Computed values

Within DFT (PBEsol), InGa3Al4As8 (R3m) is found to have a cell volume V (hexagonal axes) of 1127 Å³ and a number of formula units Z of 3. Within PET-OMat-S (machine-learned potential), Pb4Te3S (Pm-3m) is found to have a unit cell volume of 268.6 Å³ and a number of formula units Z of 1. monoclinic LaY2IrCl3 (lanthanum yttrium iridium chloride) (P2_1/m, no. 11) was studied in r²SCAN+rVV10, where its cell volume (Z = 2) equals 390.5 Å³. Mn<sub>2</sub>VSe<sub>3</sub> (#193) was studied in DFT (r2SCAN), where its volume of the unit cell equals 232.6 Å³ and its number of formula units Z equals 2. Within r²SCAN+rVV10, WMoS<sub>4</sub> (#187) is found to have a unit cell volume of 108.6 Å³ and a number of formula units Z of 1. tetragonal RbK4CuO2Se (P4/mmm) was studied in DFT (PBEsol), where its unit-cell volume (9 atoms) equals 246.4 Å³. RbICl (Cmcm) was studied in DFT (PBEsol), where its volume of the conventional unit cell equals 1020 Å³, its number of atoms in the cell equals 24 and its volume per atom equals 42.48 Å³. Within MACE-MPA-0 (machine-learned potential), Li<sub>2</sub>Nb<sub>2</sub>Se<sub>3</sub>S (#156) is found to have a unit-cell volume of 142.8 Å³ and a number of formula units Z of 1.